DFT results

Calculations on orthorhombic Mn2LiGe (space group No. 63) with r2SCAN yield a maximum magnetic moment on an individual atom of 3.82 μ_B, a volume magnetization μ_0M of 0.00 T, an absolute value of the spin polarization at E_F of 0.0 % and an energy of the lowest non-ferromagnetic order relative to the ferromagnetic state of -178 meV per magnetic atom.